DFT results

SrPtHg3Te (Cmcm) | r²SCAN | unit cell volume (48 atoms) 1318 Å³
Ca5CuAg2 (Pbam) | r²SCAN | unit cell volume 467.7 Å³ | number of formula units Z 2
ordered Cd0.5Zn0.5Se (P3m1) | PET-OMat-S (machine-learned potential) | unit cell volume 106.8 Å³ | number of atoms in the cell 4
FeCoGaGe (F-43m) | r²SCAN | unit cell volume 190.9 Å³ | number of atoms in the cell 16